Calculated properties

[r2SCAN+rVV10] hexagonal CmBr2 in No. 194: number of electrons in occupied 6d states per curium atom = 2.1, number of electrons in occupied 5f states per curium atom = 7.1, mean energy of filled Cm 5f states referenced to the top of the valence band = -4.45 eV, bromine 4p occupation number per atom = 5.2, band center ε_4p − E_VBM of occupied Br states = -4.78 eV
[DFT-r2SCAN] trigonal Mg7Au2 in No. 164: gold 5d occupation number per atom = 9.8, mean energy of the filled gold 5d states measured from the Fermi level = -5.18 eV
[DFT-r2SCAN] hexagonal Ba6Sn2Ge in No. 189: barium 5p occupation number per atom = 6.0, mean energy of the filled barium 5p states measured from the Fermi level = -14.45 eV, tin 5s occupation number per atom = 1.7, mean energy of the filled tin 5s states measured from the Fermi level = -6.43 eV, tin 5p occupation number per atom = 4.4, mean energy of the filled tin 5p states measured from the Fermi level = -1.06 eV
[DFT-r2SCAN] Cs2RbHg2F7 in I4/mmm: fluorine 2p occupation number per atom = 5.8, band center ε_2p − E_VBM of occupied F states = -2.57 eV